Calculated properties

Crystal	Space group	Theory	Result
Ge$_{5}$Mn$_{6}$SiTa$_{3}$Ti$_{3}$	P-62m	r2SCAN meta-GGA	volume of the unit cell 268.9 Å³; number of atoms in the cell 18
ZrTaAlC	P63mc	DFT (PBEsol)	volume of the unit cell (Z = 2) 123.0 Å³